DFT results

| Crystal | Space group | Theory | Result |
|---|---|---|---|
| MgMnPd₂ | P4/mmm | DFT-r2SCAN | minimum Mg–Pd interatomic distance 2.71 angstrom; minimum Mn–Pd interatomic distance 2.71 angstrom |
| Cl₄TcTl | P1̄ | r2SCAN+rVV10 | first-neighbor distance r(Tc–Tc) 2.17 angstrom; minimum Tc–Cl interatomic distance 2.31 angstrom; minimum Tl–Cl interatomic distance 3.12 angstrom |
| LaRhSn | P6̄2m | DFT-r2SCAN | minimum Rh–Sn interatomic distance 2.80 angstrom; minimum La–Rh interatomic distance 3.10 angstrom |
| CuRb₃Se₂ | R3̄c | r2SCAN+rVV10 | minimum Cu–Se interatomic distance 2.24 angstrom; minimum Rb–Se interatomic distance 3.42 angstrom |
| N₂SZr₃ | P6₃/mmc | DFT-r2SCAN | minimum Zr–N interatomic distance 2.29 angstrom; minimum Zr–S interatomic distance 2.63 angstrom |
| Cr₂FeTe₄ | C2/m | DFT-r2SCAN | minimum Cr–Te interatomic distance 2.74 angstrom; minimum Fe–Te interatomic distance 2.76 angstrom |
| Sb₅U₃Zr | P6₃/mcm | r2SCAN+rVV10 | minimum Zr–Sb interatomic distance 2.95 angstrom; first-neighbor distance r(Sb–Sb) 3.11 angstrom; minimum U–Sb interatomic distance 3.20 angstrom |
| Ni₆Sb | R3̄m | DFT-r2SCAN | first-neighbor distance r(Ni–Ni) 2.31 angstrom; minimum Ni–Sb interatomic distance 2.49 angstrom |
| Mg₂Pd₅Si₂Zn | P4/mbm | DFT-r2SCAN | minimum Pd–Si interatomic distance 2.39 angstrom; minimum Pd–Zn interatomic distance 2.66 angstrom; minimum Mg–Si interatomic distance 2.70 angstrom |
| CuGa₅Mo₂ | Cmmm | DFT-r2SCAN | first-neighbor distance r(Ga–Ga) 2.58 angstrom; minimum Mo–Cu interatomic distance 2.63 angstrom; minimum Mo–Ga interatomic distance 2.63 angstrom |
| Br₃OPa | C2/m | r2SCAN+rVV10 | minimum Pa–O interatomic distance 2.18 angstrom; minimum Pa–Br interatomic distance 2.66 angstrom |
| Ca₆InZn | I4/mmm | DFT-r2SCAN | minimum Ca–In interatomic distance 3.25 angstrom; minimum Ca–Zn interatomic distance 3.25 angstrom; first-neighbor distance r(Ca–Ca) 3.60 angstrom |